Computed values

r²SCAN predicts that MgTe in F-43m (+2% uniaxial strain along [110]) (remark: without LO-TO splitting) has a highest zone-center phonon of 238 cm⁻¹. Experimentally, unstrained MgTe (phase not stated) has a zone-centre TO phonon of 235 cm⁻¹ (300 K, Raman spectroscopy).

SevenNet-l3i5 (machine-learned potential) predicts that chromium ditelluride in Pa-3 (remark: without LO-TO splitting) has a highest zone-center phonon of 225 cm⁻¹.

CHGNet 0.3.0 (machine-learned potential) gives In₇PAs₆ in R3m (remark: without LO-TO splitting) a highest zone-center phonon of 218 cm⁻¹.

HSE06+D3(BJ) predicts that Sr₂GaAl in R3m (remark: doubtful: differences from other cells or methods may come from unequal k-meshes, smearings or other settings; without LO-TO splitting) has a highest zone-center phonon of 329 cm⁻¹.